formula; space group; case; method; remark; result
trigonal Hg₆Zn₁₁FeSe₁₈; P31m, No. 157; -; r²SCAN; doubtful: the moment doesn't fit the electron count, so bands are partly filled on this k-mesh; highest spin moment of any atom 3.509 μ_B
trigonal KCoAu₃(CN)₆; P312, No. 149; -; r2SCAN and HSE06; -; max. energy harvesting FoM 0.44 GPa
monoclinic FePtCo₂Mn₈; Pm, No. 6; -; HSE06; doubtful: the cell isn't fully relaxed; E_form -0.05 eV/atom
tetragonal CrNi₁₂Zn₃; P4/mmm, No. 123; -; r²SCAN; -; "Cr 3d projected DOS at the Fermi level (states/eV per Cr atom) 1.09; Ni 3d projected DOS at the Fermi level (states/eV per Ni atom) 0.80; Zn 3d projected DOS at the Fermi level (states/eV per Zn atom) 0.020"
tetragonal VNi₂Cu; P4/mmm, No. 123; -; r²SCAN; -; "width of the hyperbolic region 0.00 eV; mean imaginary dielectric constant ε₂ due to interband transitions at wavelengths of 800 to 2500 nm 50"
Ag3Cu3P2S8; P1; electrons; r2SCAN+SOC; -; "peak τ-scaled power factor σS²/τ at 300 K 5.1 ×10¹⁰ W/(m K² s); peak τ-scaled power factor σS²/τ at 600 K 13 ×10¹⁰ W/(m K² s); peak τ-scaled power factor σS²/τ at 900 K 19 ×10¹⁰ W/(m K² s)"
triclinic Nb₃MoMn₈; P1, No. 1; -; r²SCAN; -; "elastic stiffness C45 -0.9 GPa; elastic stiffness C46 -2.9 GPa; elastic stiffness C56 -2.0 GPa"
CsK3O2; Pn-3m; -; r2SCAN+rVV10 shifted to the HSE06 gap; -; "direct optical absorption coefficient α at λ = 589 nm 0.00 per μm; maximum theoretical PV efficiency for a 0.5-micrometer-thick absorber (direct absorption only) 0.9 %"
Y2CuSi3; P6/mmm; -; r²SCAN; -; "ε″ (interband, 3 eV) 11; ε″ (interband, 5 eV) 9.6"
orthorhombic TiWSi₂; Pmn2₁, No. 31; -; LDA; doubtful: the average over energy may be far from the value at the Fermi level itself, and can even change the other way; DOS near EF (about ±0.2 eV) 0.477 states/eV per atom
tetragonal KGa₃; I4̄m2, No. 119; -; r²SCAN; -; "longitudinal e_max 0.09 C/m2; maximum longitudinal piezoelectric coefficient d33* 1.7 pC/N; highest piezoelectric d constant for shear deformation 4.4 pC/N; magnitude of the hydrostatic piezoelectric coefficient dh 0.0 pC/N; largest longitudinal piezoelectric voltage constant 6.4 mV m/N; largest squared thickness coupling factor 0.0 %"
La2Pt2CuAuZn4; P-4m2; +2.25% uniaxial strain along [110], other dimensions held; r²SCAN; -; "DOS near EF (about ±0.2 eV) 0.541 states/eV per atom; E_strain 2.827 meV/atom; applied uniaxial stress (σ > 0 for tension) 2.215 GPa"